First-principles data

r²SCAN gives Sr2YNbO6 (P21/c) an elastic constant (C46) of 6.3 GPa.
r2SCAN+rVV10 predicts that SiH2SeS (P1, triclinic) has a mean electron effective mass of 0.42 m_e.
the study of a defect (r2SCAN, along one configuration coordinate) predicts that C_N in Hf2(CN2)N2 (P-3m1, trigonal) has a width of the defect's emission band at half its height, at 300 K of 0.50 eV and a defect's Huang-Rhys factor of 7.6.
r²SCAN gives In2GaAl2Sb5 (R3m, rhombohedral) (1 GPa) a lowest optical phonon at the zone centre (negative if imaginary) of 28.66 cm⁻¹.
HSE06 gives InSbO3 (R3m, rhombohedral) a calculated band gap of 4.2 eV.
HSEsol predicts that W4MoGe5Si5 (P1) has a density of states within about 0.4 eV of the Fermi level of 0.098 states/eV per atom.
r2SCAN+U predicts that Rb3V(PO4)2 (P-3m1, trigonal) has a volume of 15 Å³/atom.
DD-RSH-CAM predicts that Si_P in Ca5P8 (C2/m, monoclinic) (Wyckoff position 4i (0.45, 0, 0.34)) (remark: further charges may be stable) has a transition level above valence band (+1/-1) of 0.17 eV and a transition level below conduction band (+1/-1) of 1.82 eV.
r²SCAN gives Y6SiAs2Se3 (C2/m, monoclinic) a field gradient Vzz (Si) of 0.22 ×10²¹ V/m², a field gradient's asymmetry (Si) of 0.16, a field gradient Vzz (As) of 1.26 ×10²¹ V/m², a field gradient's asymmetry (As) of 0.24, a quadrupole coupling size (As) of 9.50 MHz and a highest NQR line (As) of 4.80 MHz.
r²SCAN gives LaAg5Se4 (Immm, orthorhombic) (remark: elastically unstable) an elastic constant (C44) of 6.6 GPa, an elastic constant (C55) of 10.8 GPa and an elastic constant (C66) of -5.3 GPa.
r2SCAN+rVV10 gives R-3m GaGeTe(0001) on P21/m Zn3Mo2O9(001) a work of separation of 0.336 J/m², a shortest distance across of 3.02 Å and an interface dipole of -0.650 eV.
r2SCAN with HSE06 band edges predicts that N_i in YSc2N3 (P-3m1, trigonal) (remark: further charges may be stable) has a transition level above valence band (0/-1) of 0.84 eV.